Calculated properties

Formula  Space group  System  Method  Remark  Result
monoclinic Rb3CoF6  C2/m, no. 12  -  r²SCAN+U  -  energy above hull (E_hull) 0.0 meV atom⁻¹; volumetric mass density 3.91 g/cm3
tetragonal Y4BSeS2  I-4m2, no. 119  -  DFT-r2SCAN  -  mean imaginary dielectric constant ε₂ due to interband transitions at wavelengths of 800 to 2500 nm 12
monoclinic SrMnP2O7  P21/c, no. 14  -  r²SCAN+U  without LO-TO splitting  maximum zone-center phonon frequency (no LO-TO splitting) 1172 1/cm
La2Pt3AgSn4  P-4m2  Bi substituting for Sn (site 2 of 3), 1 in 16  MS-PBEl  -  DOS within ~0.4 eV of E_F 0.452 states/eV per atom
orthorhombic Cd3Pd3Zn2  Immm, no. 71  -  PET-MAD-S 1.6 (machine-learned potential)  -  Hill shear modulus 33.36 GPa; E_Hill 90.67 GPa; highest Γ-point phonon frequency of the simulation cell 190.5 1/cm; isotropic Poisson ratio (VRH) 0.359; aggregate compressional wave velocity V_P 3.890 km/s; shear sound speed (polycrystalline) 1.825 km/s
MoSi2N4 monolayer contacted by copper (111)  -  -  r²SCAN+rVV10  -  unrelaxed interfacial cleavage energy 0.429 J m⁻²; vertical separation d_z at the interface 3.18 angstrom; contact work function 4.96 eV; vacuum-level shift ΔE_vac upon sheet adsorption -0.847 eV
tetragonal BaCdPF  P4/nmm, no. 129  -  DFT-r2SCAN  -  highest polar LO phonon frequency 338 1/cm
chalcopyrite AgGaTe2  -  -  PET-OMat-S (machine-learned potential)  -  lowest optical phonon frequency at Γ (imaginary shown as negative) 28.74 1/cm